We ran r2SCAN with HSE06 band edges on Sn on Bi's site in CaBi6V4O20 (P-1) (site 2i at 0.2 0.71 0.67, in the growth that favours it most) and found that its formation energy with the Fermi level at midgap is 1.03 eV.